Sn2Ca5N6 (C2/m, monoclinic)
functional: DFT-r2SCAN
mean Bader charge (Ca): 1.48 e
mean Bader charge (Sn): 1.68 e
mean Bader charge (N): -1.79 e

CuSb2 (Pnnm, orthorhombic)
functional: DFT-r2SCAN
mean Bader charge (Cu): -0.14 e
mean Bader charge (Sb): 0.07 e

Au3Pd4Mn (I4/mmm, tetragonal)
functional: DFT-r2SCAN
mean Bader charge (Mn): 1.03 e
mean Bader charge (Pd): -0.11 e
mean Bader charge (Au): -0.20 e

Rb2PdTe2 (Immm)
functional: r2SCAN+rVV10
mean Bader charge (Rb): 0.77 e
mean Bader charge (Pd): -0.23 e
mean Bader charge (Te): -0.65 e

VCoSi (F-43m)
functional: DFT-r2SCAN
mean Bader charge (V): 1.18 e
mean Bader charge (Co): -1.12 e
mean Bader charge (Si): -0.07 e

Ag6PaCl12 (R-3)
functional: r2SCAN+rVV10
mean Bader charge (Ag): 0.68 e
mean Bader charge (Pa): 2.64 e
mean Bader charge (Cl): -0.56 e

Bi2Sr2Ba2Se (I4/mmm, tetragonal)
functional: r2SCAN+rVV10
mean Bader charge (Ba): 1.34 e
mean Bader charge (Sr): 1.39 e
mean Bader charge (Bi): -1.97 e
mean Bader charge (Se): -1.51 e

Ir2CrHf (P4/mmm, tetragonal)
functional: DFT-r2SCAN
mean Bader charge (Hf): 1.79 e
mean Bader charge (Cr): 0.90 e
mean Bader charge (Ir): -1.35 e

Y3AlSe2 (Immm)
functional: r2SCAN+rVV10
mean Bader charge (Y): 1.62 e
mean Bader charge (Al): -1.76 e
mean Bader charge (Se): -1.55 e

C6H11Cd2Cl5N2O3 (P-1, triclinic)
functional: r2SCAN+rVV10
mean Bader charge (N): -1.35 e
mean Bader charge (H): 0.27 e
mean Bader charge (Cd): 1.23 e
mean Bader charge (C): 0.71 e
mean Bader charge (O): -1.24 e
mean Bader charge (Cl): -0.66 e

NiFe2B (Pnma, orthorhombic)
functional: DFT-r2SCAN
mean Bader charge (Fe): 0.39 e
mean Bader charge (Ni): -0.11 e
mean Bader charge (B): -0.68 e

CeO2H2F (P21/m, monoclinic)
functional: r2SCAN+U
mean Bader charge (Ce): 2.28 e
mean Bader charge (O): -1.28 e
mean Bader charge (H): 0.55 e
mean Bader charge (F): -0.82 e

NbBaTlS4 (Pnma, orthorhombic)
functional: r2SCAN+rVV10
mean Bader charge (Tl): 0.67 e
mean Bader charge (Ba): 1.53 e
mean Bader charge (Nb): 1.91 e
mean Bader charge (S): -1.03 e

NbGaAl (Cmcm)
functional: DFT-r2SCAN
mean Bader charge (Nb): 0.42 e
mean Bader charge (Ga): -0.62 e
mean Bader charge (Al): 0.20 e

Cu14PdGe (Amm2, orthorhombic)
functional: DFT-r2SCAN
mean Bader charge (Pd): -0.43 e
mean Bader charge (Cu): 0.02 e
mean Bader charge (Ge): 0.08 e

Ga2CuRhLa (P4/nmm, tetragonal)
functional: DFT-r2SCAN
mean Bader charge (La): 1.58 e
mean Bader charge (Rh): -1.16 e
mean Bader charge (Cu): -0.43 e
mean Bader charge (Ga): 0.01 e

Mg2Ra3As4 (C2/m, monoclinic)
functional: r2SCAN+rVV10
mean Bader charge (Ra): 1.34 e
mean Bader charge (Mg): 1.55 e
mean Bader charge (As): -1.78 e

BiInPo (Pnma, orthorhombic)
functional: r2SCAN+rVV10
mean Bader charge (In): 0.52 e
mean Bader charge (Bi): -0.02 e
mean Bader charge (Po): -0.50 e

VNa2Cl5 (C2/m, monoclinic)
functional: r2SCAN+U+rVV10
mean Bader charge (Na): 0.88 e
mean Bader charge (V): 1.80 e
mean Bader charge (Cl): -0.71 e

Mg2NiAu8 (Immm)
functional: DFT-r2SCAN
mean Bader charge (Mg): 1.66 e
mean Bader charge (Ni): 0.34 e
mean Bader charge (Au): -0.46 e

Ga4Cu3 (C2/m, monoclinic)
functional: DFT-r2SCAN
mean Bader charge (Cu): -0.29 e
mean Bader charge (Ga): 0.22 e

NaMnPdO4 (Imma)
functional: r2SCAN+U
mean Bader charge (Na): 0.88 e
mean Bader charge (Mn): 1.82 e
mean Bader charge (Pd): 1.47 e
mean Bader charge (O): -1.04 e

MoZrBaN4 (P21/m, monoclinic)
functional: DFT-r2SCAN
mean Bader charge (Ba): 1.52 e
mean Bader charge (Zr): 2.37 e
mean Bader charge (Mo): 2.11 e
mean Bader charge (N): -1.50 e

UKI2Br8 (P-1, triclinic)
functional: r2SCAN+rVV10
mean Bader charge (K): 0.86 e
mean Bader charge (U): 2.26 e
mean Bader charge (I): 0.21 e
mean Bader charge (Br): -0.44 e

Au2Y3La (Pmc21, orthorhombic)
functional: DFT-r2SCAN
mean Bader charge (La): 1.13 e
mean Bader charge (Y): 1.47 e
mean Bader charge (Au): -2.77 e

K2TlAgF6 (P21/c)
functional: DFT-r2SCAN
mean Bader charge (K): 0.90 e
mean Bader charge (Tl): 1.87 e
mean Bader charge (Ag): 0.83 e
mean Bader charge (F): -0.75 e

Ag3Pt9B5 (P-62m, hexagonal)
functional: DFT-r2SCAN
mean Bader charge (Pt): -0.28 e
mean Bader charge (Ag): 0.29 e
mean Bader charge (B): 0.33 e

ZrLuGe4 (Amm2, orthorhombic)
functional: DFT-r2SCAN
mean Bader charge (Lu): 1.57 e
mean Bader charge (Zr): 1.49 e
mean Bader charge (Ge): -0.76 e

PdIr2Y3 (Cmmm, orthorhombic)
functional: DFT-r2SCAN
mean Bader charge (Y): 1.68 e
mean Bader charge (Ir): -1.85 e
mean Bader charge (Pd): -1.33 e

Zn2AuHf2 (P4/mbm, tetragonal)
functional: DFT-r2SCAN
mean Bader charge (Hf): 1.50 e
mean Bader charge (Au): -1.47 e
mean Bader charge (Zn): -0.76 e

V2O3F (Amm2, orthorhombic)
functional: r2SCAN+U
mean Bader charge (V): 2.11 e
mean Bader charge (O): -1.15 e
mean Bader charge (F): -0.77 e

C8H10N2O3 (Cc, monoclinic)
functional: r2SCAN+rVV10
mean Bader charge (C): 0.51 e
mean Bader charge (H): 0.12 e
mean Bader charge (O): -1.19 e
mean Bader charge (N): -0.83 e